interface of Al0.5625In0.4375P with AlSb0.0625As0.9375 on a (001) GaAs substrate by HSE06 + SOC -> valence band lineup (Al0.5625In0.4375P measured from AlSb0.0625As0.9375) -0.430 eV, calculated band gap E_g of AlSb0.0625As0.9375 1.778 eV
monoclinic MoCrCsF6 in C2/c by r2SCAN+U -> Bader partial charge averaged over Cs sites 0.95 e, Bader partial charge averaged over Cr sites 1.60 e, Bader partial charge averaged over Mo sites 2.15 e, Bader partial charge averaged over F sites -0.78 e